First-principles data

Within r2SCAN and r2SCAN+rVV10, ZnGa2Te2S2 [P1] is found to have a largest Pockels coefficient of 6.80 pm/V, a largest n3r of 150 pm/V and a largest n3r over the permittivity along the field of 14.0 pm/V.